Computed values

compound; symmetry; theory; net magnetic moment [μB/atom]
Cu₂MoO₅; C2/m, No. 12; r2SCAN+U; 0.00